crystal & method & lowest optical phonon at the zone centre (negative if imaginary) [cm⁻¹] & mean linear thermal expansion coefficient at 300 K [10⁻⁶/K] & thermal expansion coefficient across the c axis at 300 K [10⁻⁶/K] & thermal expansion coefficient along the c axis at 300 K [10⁻⁶/K] & mean Grüneisen parameter at 300 K & heat capacity at constant pressure at 300 K [J/(mol K)] \\
\hline
rhombohedral ScCuO2 & GGA-PBEsol & 134.7 & 3.051 & 5.873 & -2.594 & 0.496 & 78.76 \\